First-principles data

At the DFT (r2SCAN) level, ScAu2In in P4/mmm shows a unit-cell volume (Z = 1) of 78.96 Å³.
At the DFT (r2SCAN) level, Lu2TaSnC2 in P63/mmc shows a cell volume V of 196.9 Å³, a number of formula units Z of 2 and a volume per atom of 16.41 Å³.
At the PET-MAD-S 1.6 (machine-learned potential) level, InGaAs2 in P3m1 shows a volume of the conventional unit cell of 102.6 Å³ and a number of formula units Z of 1.
According to SG4, Zr2Pt2GaAl in P-6m2 has a unit cell volume of 100.7 Å³ and a number of formula units Z of 1.
At the DFT (r2SCAN) level, ScInGaCrO6 in R3 shows a volume of the conventional unit cell (hexagonal axes) of 327.3 Å³ and a number of atoms in the cell of 30.
At the DFT (r2SCAN) level, La2PtCuSi4 in Amm2 shows a volume of the unit cell (Z = 2) of 307.8 Å³.
According to DFT-PBEsol, SrHOBr in P63mc has a unit cell volume (Z = 2) of 156.0 Å³.
According to DFT-PBEsol, rock-salt niobium(III) nitride has a unit cell volume (8 atoms) of 84.13 Å³.
According to SevenNet-l3i5 (machine-learned potential), cuprite (red copper oxide) has a unit cell volume (Z = 2) of 78.39 Å³ and a volume per atom of 13.07 Å³.
At the r²SCAN+D3(BJ) level, SrBr2 in Pnma shows a conventional cell volume of 411.1 Å³ and a number of atoms in the cell of 12.
At the rev-vdW-DF2 level, La2GeI2 in C2/m shows a unit cell volume (Z = 2) of 371.8 Å³.
At the hybrid DFT (HSE06) level, Fe6IrGa in R-3m shows a volume of the conventional unit cell (hexagonal axes) of 309.3 Å³, a number of atoms in the cell of 24 and a volume per atom of 12.89 Å³.
At the r²SCAN+rVV10 level, KSn2As2 in P63/mmc shows a volume of the unit cell of 280.1 Å³ and a number of atoms in the cell of 10.
According to DFT-PBEsol, Y4SiPTeSe in P2/m has a cell volume of 195.3 Å³ and a number of atoms in the cell of 8.
According to PET-OMat-S (machine-learned potential), Cd3Hg2S4Se in I-4m2 has a volume of the conventional unit cell of 544.0 Å³ and a number of formula units Z of 2.
According to DFT-PBEsol, MgZn2Ge3As6 in C2 has a unit cell volume of 554.4 Å³ and a number of formula units Z of 2.
According to r²SCAN+rVV10, PtWCl6 in P2/m has a cell volume (16 atoms) of 371.7 Å³ and a volume per atom of 23.23 Å³.
At the DFT-PBEsol level, Sr2B2S5 in P1 shows a unit cell volume (9 atoms) of 222.2 Å³.
According to vdW-DF2, monoclinic thorium dicarbide has a volume of the unit cell (12 atoms) of 202.6 Å³.
At the DFT (LDA) level, Sn2GeSiO8 in C2/m shows a volume of the conventional unit cell (24 atoms) of 241.5 Å³.
At the DFT (r2SCAN) level, CsLi2P in Pmmn shows a unit cell volume of 200.5 Å³ and a number of formula units Z of 2.
According to DFT-PBEsol, BaSrZr2O6 in P4/mmm has a unit cell volume (10 atoms) of 144.2 Å³.
At the DFT (r2SCAN) level, CoAu2Cu3Sn6 in P3m1 shows a unit cell volume of 234.1 Å³ and a number of formula units Z of 1.
According to r²SCAN+rVV10, LaAl3Te6 in P4/ncc has a unit cell volume of 2652 Å³ and a number of formula units Z of 8.